Simulation summary

compound & symmetry & case & method & remark & result \\
\hline
LaCu$_{2}$(10$\bar{1}$1) (P6/mmm) on top of NaBr(100) (Fm$\bar{3}$m) & - & - & r2SCAN+rVV10 & - & minimum interfacial distance 3.02 Å; interface dipole (ID) 0.709 eV \\
MnCr$_{2}$GeS$_{6}$ & R3 & R3 atomic arrangement with 25% mixed pairs & r2SCAN-L & - & magnetic moment per atom 0.98 μ_B/atom \\
monoclinic Ag$_{2}$Mo$_{2}$O$_{7}$ & P2$_{1}$/c & - & r2SCAN shifted to the HSE06 gap & - & n (λ = 589 nm, E nearly ⊥ ab) 2.46; refractive index along the b axis at 589 nm 2.48; n(589 nm) at 9° from the a axis 2.51 \\
Co$_{2}$PdP & Cmcm & - & r2SCAN & - & calculated VBM–CBM gap 0.00 eV \\
K$_{3}$In(IO$_{3}$)$_{6}$ & P$\bar{1}$ & - & r2SCAN & - & enthalpy of formation -0.84 eV atom⁻¹ \\
C$_{11}$H$_{12}$N$_{2}$O$_{2}$ & P$\bar{1}$ & - & r2SCAN+rVV10 & - & E$_{hull}$ 264 meV/atom; cohesive energy (E$_{coh}$) 4.85 eV atom⁻¹; theoretical density 1.40 g/cc \\
Mg2Pd3Cu & P4/mmm & - & r2SCAN & - & product of resistivity and electron mean free path along the least favourable axis 21.2 ×10⁻¹⁶ Ω m² \\
ZnSnSe$_{2}$ & Pmn2$_{1}$ & - & r2SCAN+rVV10 & - & enthalpy of formation -0.63 eV atom⁻¹ \\
SrLaGa4 & P6/mmm & - & r2SCAN & - & B$_{0}$ 58 GPa \\
HfZr$_{2}$Mn$_{9}$ & P3m1 & - & r2SCAN & - & Hf 5d PDOS at E$_{F}$ (states/eV/Hf atom) 0.73; Zr 4d PDOS at E$_{F}$ (states/eV/Zr atom) 0.97; Mn 3d PDOS at E$_{F}$ (states/eV/Mn atom) 0.49 \\
ZrPd$_{5}$Pt$_{6}$ & Immm & - & r2SCAN & - & number of electrons in occupied 4d states per Zr atom 2.8; centre of gravity of the occupied Zr 4d states with respect to the Fermi energy -3.48 eV; number of electrons in occupied 4d states per Pd atom 9.3; centre of gravity of the occupied Pd 4d states with respect to the Fermi energy -2.74 eV; number of electrons in occupied 5d states per Pt atom 9.0; centre of gravity of the occupied Pt 5d states with respect to the Fermi energy -3.15 eV \\
C26H34Cl2N6O4 & P-1 & - & r2SCAN + spin-orbit coupling & - & VB spin splitting 0.00 meV; linear-in-k valence-band spin-splitting parameter 0.00 eV Å; energy separation of the spin-split conduction bands 0.00 meV; spin-splitting parameter α of the conduction band 0.00 eV Å \\
RbCrSe$_{2}$ & R$\bar{3}$m & - & r2SCAN & - & magnetic moment per atom 0.75 μ_B/atom \\
CdAl$_{4}$Sb$_{4}$S & I$\bar{4}$ & - & r2SCAN+rVV10 & - & B$_{0}$ 56 GPa \\
Mg$_{2}$Cu$_{2}$In & C2/m & - & r2SCAN & - & real permittivity ε′ at 633 nm -3.5; absorptive part ε$_{2}$ of the complex permittivity for 633 nm light 16 \\
MgZnSeS & R3m & H at an interstitial site, at the defect's most favorable μ limit & r2SCAN with HSE06 band edges & - & defect formation energy at the valence band maximum (q = +1) 0.50 eV; defect formation energy at the valence band maximum (q = -1) 3.80 eV \\
Bi8Se9 & R-3m & at 300 K & r2SCAN+rVV10 & - & cubic force at classical thermal amplitudes (% of harmonic) 20; four-phonon share of heat-carrying phonon scattering in per cent 10; wave-like tunneling share of κ$_{L}$ in percent 16 \\
WNi$_{6}$Pt$_{2}$ & P$\bar{1}$ & - & r2SCAN & - & zz component of the W electric-field-gradient tensor in its principal axis system -7.01 ×10²¹ V/m²; W quadrupolar asymmetry parameter η$_{Q}$ 0.62 \\
Bi$_{2}$RuFeO$_{6}$ & R$\bar{3}$m & - & PBEsol & - & magnetic moment per atom 0.60 μ_B/atom \\
Sr$_{4}$Cu$_{3}$Mn$_{2}$O$_{4}$S$_{4}$ & Ibam & - & r2SCAN & - & avg. Bader vol. (Sr) 16.3 Å3; avg. Bader vol. (Cu) 13.0 Å3; avg. Bader vol. (Mn) 9.7 Å3; avg. Bader vol. (O) 12.9 Å3; avg. Bader vol. (S) 24.8 Å3 \\
CaAu2F12 & P-4m2 & - & r2SCAN+rVV10 & - & first-order pressure coefficient of the electronic gap -60.6 meV/GPa; calculated band gap volume deformation potential 1.10 eV; calculated volume deformation potential of the minimum direct band gap 1.10 eV; bulk modulus 18.1 GPa \\
C$_{10}$H$_{8}$Br$_{2}$N$_{2}$Zn & C2/c & - & r2SCAN+rVV10 & - & zz component of the N electric-field-gradient tensor in its principal axis system -6.16 ×10²¹ V/m²; N quadrupolar asymmetry parameter η$_{Q}$ 0.01; modulus of the nitrogen nuclear quadrupole coupling e²Qq/h 3.05 MHz; highest nuclear quadrupole resonance frequency of nitrogen 2.30 MHz; zz component of the Zn electric-field-gradient tensor in its principal axis system 6.00 ×10²¹ V/m²; Zn quadrupolar asymmetry parameter η$_{Q}$ 0.46 \\
Si$_{0.91}$Mg$_{0.09}$O$_{1.04}$N$_{0.58}$ glass & - & - & HSE06 & a learned potential made the glass & calculated band gap (tail states included) 4.381 eV \\
Ge & - & Bi–Bi defect pair (Bi$_\text{Ge}$–Bi$_\text{Ge}$) & r2SCAN & - & pair binding energy for (Bi$_\text{Ge}$-Bi$_\text{Ge}$)$^{••}$ from Bi$_\text{Ge}^{•}$ + Bi$_\text{Ge}^{•}$ (energy released on pairing) -0.33 eV \\